Q: What does r2SCAN give for ScMn6Fe6 (Immm)?
A: The E_f is 0.0 eV per atom.

Q: What does r2SCAN+rVV10 give for Bi3Sb2 (Cm)?
A: The plasma energy ħω_p is 0.73 eV, the rms electron group velocity at E_F is 4.36 ×10⁵ m/s, the ρ·λ is 439 ×10⁻¹⁶ Ω m², the smallest principal plasma frequency is 0.67 eV, the maximum plasma frequency is 0.81 eV and the product of resistivity and electron mean free path along the most favourable axis is 349 ×10⁻¹⁶ Ω m².

Q: What does r2SCAN give for La12Ni6Si (Im-3)?
A: The reflectivity for light of wavelength 450 nm is 52 %, the reflectivity for light of wavelength 550 nm is 55 %, the reflectivity for light of wavelength 633 nm is 57 % and the reflectivity for light of wavelength 650 nm is 58 %.

Q: What does r2SCAN+rVV10 give for the (101) facet of Sr2Pt2Cd (Immm)?
A: The work function φ is 2.8 eV.

Task: estimate the ensemble Monte Carlo (on r2SCAN's valleys corrected by HSE06, with an input set by hand) result for wurtz-stannite Cu2ZnSiS4 (bands: hse06, direction: fastest, kelvin: 300, field: 100, length: 50, height: 0.1) (remark: with an input chosen by hand).
Answer: peak electron drift velocity 1.14 10⁷ cm/s, electric field to reach 90% of the maximum electron drift velocity 60 kV/cm, drop in electron drift velocity from its peak to its value at twice the peak field 9 %, electron drift velocity v_d at E = 100 kV/cm 1.11 10⁷ cm/s, average carrier energy for electrons under a 100 kV/cm applied field 0.181 eV and transient electron drift velocity averaged over the initial 50 nm at 100 kV/cm 1.30 10⁷ cm/s

Q: What does HSE06 give for Cu8SF6 (R-3)?
A: The calculated bandgap energy is 1.1 eV.

Task: estimate the r2SCAN, against HSE06's band edges result for Co on Bi's site in Bi2Al4O9 (Pbam).
Answer: donor level below the CBM 3.46 eV, acceptor CTL w.r.t. VBM 1.80 eV and deepest defect level measured from the nearest band edge 1.80 eV

Q: What does r2SCAN+rVV10 give for C10H8Cu3I3N2S (P-1)?
A: The hole effective mass along [1−10] is 2.5 m_e.

Task: estimate the r2SCAN result for Pt3AgB (P-6m2).
Answer: calculated SOC-corrected band gap 0.00 eV

Q: What does r2SCAN+rVV10 give for InGaSb2 (I-42d)?
A: The minimum Ga–Sb interatomic distance is 2.65 Å and the minimum In–Sb interatomic distance is 2.82 Å.

Q: What does r2SCAN with HSE06 band edges give for a F dopant on an O site in beta-ZnC2O4 (Wyck. 4e, frac. coords 0.2 0.2 0.82, defect's lowest-energy growth limit) (remark: further charges may be stable)?
A: The defect formation energy at mid-gap is 1.77 eV.

Task: estimate the r2SCAN result for a neutral Al vacancy in Ba3AlN3 (P63/m) (42-atom cell, from the pure elements).
Answer: E_f 5.8 eV

Task: estimate the r2SCAN+rVV10 shifted to the HSE06 gap result for C11H16Ag4I4N4 (P2/c).
Answer: refractive index at 53° from [001] at a wavelength of 589 nm 1.94, refractive index n_b at 589 nm 1.96 and refractive index at 589 nm in a direction 23° from the a axis 2.06

Task: estimate the r2SCAN result for Pb2ZnTeO6 (C2/m).
Answer: principal component of the electric field gradient at the tellurium site -0.90 ×10²¹ V/m² and Te-site field-gradient asymmetry parameter 0.51

Task: estimate the r2SCAN + spin-orbit coupling result for FeNi (C2/m).
Answer: magnetocrystalline anisotropy energy per unit volume 0.29 MJ/m³, anisotropy energy E_ani 0.020 meV per magnetic atom, anisotropy field B_a 0.39 T, hardness parameter κ 0.33, theoretical limit of the magnetic energy product (BH)_max 450 kJ/m³ and net spin magnetization 1.83 T
As measured, FeNi (L1_0, P4/mmm) has a magnetic anisotropy constant of 1.3 MJ/m³ (298 K). As measured, FeNi (Fm-3m) has a saturation magnetisation of 1.6 T (nominal composition, typical value).

Q: What does r2SCAN give for K9Y3Si12O32F2 (P-1)?
A: The hole effective mass at 3 degrees from the crystallographic a direction is 5.5 m_e and the hole mass 4° off the (010) normal is 38 m_e.